According to r2SCAN+U+rVV10, LiTlMn2Br6 (C2/c, monoclinic) has a unit cell volume of 1263 Å³ and a number of formula units Z of 4.

According to r²SCAN, La3Rh9GeB2 (P-3m1, trigonal) has a unit cell volume of 249.6 Å³, a number of formula units Z of 1 and a volume per atom of 16.64 Å³.

According to rigid-ion Morse (force field), ordered Zr0.75Ti0.25O2 (R-3m, rhombohedral) has a unit cell volume (hexagonal axes) of 387.7 Å³ and a number of atoms in the cell of 36.

At the r²SCAN level, Li3Pb (Fm-3m, cubic) shows a unit cell volume of 296.0 Å³ and a number of atoms in the cell of 16.

At the r2SCAN+rVV10 level, Ge3SiAs4Se4 (Pnn2, orthorhombic) shows a unit cell volume of 610.1 Å³ and a number of formula units Z of 2.

At the MACE-MPA-0 (machine-learned potential) level, HfVSi (P4/nmm, tetragonal) shows a unit cell volume (6 atoms) of 95.38 Å³.

According to r²SCAN, double perovskite Ba2CdWO6 has a unit cell volume of 584.8 Å³, a number of atoms in the cell of 40 and a volume per atom of 14.62 Å³.

According to r²SCAN, VNiSi (Pnma, orthorhombic) has a unit cell volume of 143.7 Å³ and a number of formula units Z of 4.

According to r²SCAN, HfTi5N6 (P-6m2) has a unit cell volume (12 atoms) of 118.6 Å³ and a volume per atom of 9.881 Å³.

According to r²SCAN, La4NpN5 (I4/mmm) has a unit cell volume of 357.6 Å³, a number of formula units Z of 2 and a volume per atom of 17.88 Å³.

At the PET-OMat-S (machine-learned potential) level, NbW2C3 (P63/mmc, hexagonal) shows a unit cell volume of 150.8 Å³ and a number of atoms in the cell of 12.

At the GGA-PBEsol level, CuBe4Si (F-43m, cubic) shows a unit cell volume (24 atoms) of 223.0 Å³ and a volume per atom of 9.290 Å³.